DFT results

Compound  Space group  Functional  Remark  Result
monoclinic BaBiCuF7  P2/c, #13  r²SCAN  -  magnetic moment 0.00 μB per formula unit
orthorhombic Br4CoCs2  Pnma, #62  r²SCAN  -  total spin moment 0.00 μB per formula unit
orthorhombic strontium difluoride  -  HSE  -  net magnetic moment 0.00 μB/formula unit
tetragonal O4SbTa  I4_1/amd, #141  r2SCAN+rVV10  -  magnetic moment per formula unit 0.00 μB
monoclinic Sc2Te10Zr3  C2/m, #12  GGA-PBE  -  magnetic moment 0.00 μB/formula unit
tetragonal Be4P2Se  I-4m2, #119  r2SCAN+rVV10  -  net magnetic moment 0.00 μB per formula unit
tetragonal Ba2FeO6W  I4/mmm, #139  r2SCAN+U  -  magnetic moment 0.00 μB per formula unit
rhombohedral BaCaN  R3m, #160  r²SCAN  -  magnetic moment 0.00 μB per formula unit
Li2VSiO5  P4/nmm  r2SCAN+U  -  net magnetic moment per f.u. 0.00 μ_B
orthorhombic Fe4Mn3O12Y  Immm, #71  r²SCAN  another spin order may be lower  net magnetic moment 4.0 μB per formula unit
orthorhombic B6GaTa2Zr2  Cmmm, #65  r²SCAN  -  total spin moment 0.00 μB/formula unit
GdAlO3 perovskite  Pnma  HSE  -  net moment per formula unit 0.00 μB
orthorhombic Er7Po2Ru2  Imm2, #44  r²SCAN  4f moments left out; the magnetic order is undecided  total magnetic moment 1.53 μB per formula unit
tetragonal FeTc2  I4/mmm, #139  OFR2  the magnetic order is undecided  total magnetic moment per formula unit 3.11 μB
TiCl3  C2/c  HSE06+D3(BJ)  other calculations of this phase find no net moment  net magnetic moment 1.0 μB/formula unit
half-Heusler CoSbTa  -  r²SCAN  -  net magnetic moment 0.00 μB per formula unit
Mo3N2  C2/m  r²SCAN  -  magnetic moment 0.00 μB/formula unit
Gd2YMg3Pd2Au  Amm2  r²SCAN  -  net moment per formula unit 0.00 μB
monoclinic CeRuSn  C2/m, #12  r2SCAN+rVV10  -  magnetic moment per formula unit 0.00 μB
orthorhombic LaNi  Cmcm, #63  r²SCAN  -  net magnetic moment 0.00 μB per formula unit
rhombohedral AlCoF6  R-3, #148  r2SCAN+SOC  another spin order may be lower  magnetic moment per formula unit 4.00 μB
tetragonal AlSc3Se2Te4  I4_1/amd, #141  r2SCAN+rVV10  -  net moment per formula unit 0.00 μB
orthorhombic BCTa2  Cmcm, #63  GGA-PBEsol  -  total spin moment 0.00 μB/formula unit
SiMnSe4  C2/m  HSE  another spin order may be lower  net magnetic moment 3.00 μB/formula unit
tetragonal KO8Re2Tl  I-4, #82  r²SCAN  -  total spin moment 0.00 μB per formula unit
Ba4CaTl2Sb  I4/mcm  r2SCAN+rVV10  -  total magnetic moment 1.00 μB per formula unit
Li4Mn3Sn5O16  Cm  r2SCAN+U  -  magnetic moment 5.00 μB/formula unit
tetragonal CoGa5Ti4  P4/mmm, #123  r²SCAN  -  magnetic moment per formula unit 0.00 μB
tetragonal Co4Sb2Sc  P4_2/mnm, #136  HSEsol  -  magnetic moment per formula unit 6.69 μB
trigonal Ga3InTe4  P3, #143  r2SCAN+rVV10  -  total magnetic moment 0.00 μB per formula unit
tetragonal CsSrF3 (cesium strontium trifluoride)  P4/mbm, #127  r²SCAN  -  magnetic moment 0.00 μB/formula unit
tetragonal MoNiV2  P4/mmm, #123  r²SCAN  -  magnetic moment per formula unit 1.66 μB